[r²SCAN+rVV10] Rb₃Bi₂Br₉ (rubidium bismuth bromide) in P1, triclinic: volume of the unit cell (Z = 1) = 502.3 Å³, volume per atom = 35.88 Å³
[r2SCAN] Cs₂AuP (cesium gold phosphide) in Cmcm, orthorhombic: volume of the unit cell = 564.1 Å³, number of atoms in the cell = 16